Rh₁₀SnPb (#12)
functional: r²SCAN+SOC
unit cell volume (24 atoms): 356.8 Å³

Ti2IrPtCu2Al2 (P-4m2)
functional: optB88-vdW
unit cell volume (8 atoms): 115.0 Å³

MgAuSn (#186)
functional: SevenNet-0 (machine-learned potential)
unit cell volume (Z = 2): 137.2 Å³
volume per atom: 22.87 Å³

ZnGeS₃ (#148)
functional: PBEsol
remark: doubtful: it relaxed to a cell whose proportions differ from the given one's by over 8%
unit cell volume (hexagonal axes): 569.0 Å³
number of atoms in the cell: 30

Fe2CoPt5Ni4 (P1)
functional: EAM (force field)
unit cell volume: 147.8 Å³
number of formula units Z: 1

Na₄Al₂Sc₂Te₅Se₃ (#8)
functional: PET-OMat-S (machine-learned potential)
unit cell volume (32 atoms): 851.5 Å³
volume per atom: 26.61 Å³

rutile GeO₂
functional: r²SCAN
unit cell volume: 56.34 Å³
number of atoms in the cell: 6

HoTiGe (#129)
functional: SevenNet-0 (machine-learned potential)
unit cell volume (6 atoms): 125.4 Å³

Co₃PdSi₄ (#146)
functional: PBEsol
unit cell volume (hexagonal axes): 274.6 Å³
number of formula units Z: 3
volume per atom: 11.44 Å³

InGaAs₂ (#156)
functional: PET-OMat-S (machine-learned potential)
unit cell volume: 107.1 Å³
number of formula units Z: 1

SnGeSb₂Te₅ (#8)
functional: PBE
unit cell volume (Z = 2): 601.6 Å³

alpha-SnSe (Pnma)
functional: r²SCAN+rVV10
unit cell volume: 217.4 Å³
number of atoms in the cell: 8

ZrTiRu₄Ge₂ (#123)
functional: HSE06
unit cell volume: 114.5 Å³
number of formula units Z: 1

SrMoF₆ (#149)
functional: PET-OMat-S (machine-learned potential)
unit cell volume (8 atoms): 143.0 Å³
volume per atom: 17.88 Å³

Ga₂Al₂B₃As₇ (#119)
functional: PBEsol
unit cell volume (28 atoms): 518.4 Å³

Sc4AsSe4 (I4/m)
functional: r²SCAN+SOC
unit cell volume: 404.1 Å³
number of atoms in the cell: 18

TaSbO₅ (#15)
functional: r²SCAN
unit cell volume (28 atoms): 340.5 Å³
volume per atom: 12.16 Å³

PbSi₃O₈ (#10)
functional: r²SCAN
unit cell volume: 109.9 Å³
number of formula units Z: 1

MoWS₃Se (#156)
functional: PBE+D3(BJ)
unit cell volume (12 atoms): 215.2 Å³
volume per atom: 17.93 Å³

Au4Ag (R-3m)
functional: PET-OMat-S (machine-learned potential)
unit cell volume (hexagonal axes): 268.5 Å³
number of formula units Z: 3

PbHgSe₂ (#160)
functional: PBE+D3(BJ)
unit cell volume (hexagonal axes, Z = 3): 384.0 Å³
volume per atom: 32.00 Å³

CoTi2 (Fm-3m)
functional: PBE
unit cell volume: 194.7 Å³
number of atoms in the cell: 12

MgCl₂·12H₂O (#14)
functional: r²SCAN+rVV10
unit cell volume (Z = 2): 796.4 Å³
volume per atom: 10.21 Å³

Li3MoO3Cl3 (R3)
functional: r²SCAN
unit cell volume (hexagonal axes, Z = 3): 443.2 Å³
volume per atom: 14.77 Å³